DFT results

rock salt CaO (space group Fm-3m, No. 225); B3LYP; theoretical electronic band gap 5.66 eV; vs experiment: band gap 7.0 eV (NaCl type, approximate value)
HfMnH3 (space group Cmcm); PBEsol+DMFT at 600 K with a fixed double counting; spectral weight on magnetic ions normalised to the total at the poorer edge of the DMFT energy gap, assigned 0 if there is no gap or a broad band sets it 0.0 %
rock salt NaF (space group Fm-3m, No. 225); HSE06@PBE; theoretical electronic band gap 8.44 eV; vs experiment: band gap 11.5 eV
hexagonal TiP2 (space group P6/mmm, No. 191); GGA-PBEsol (remark: without LO-TO splitting); ω_max(Γ) 248 cm^-1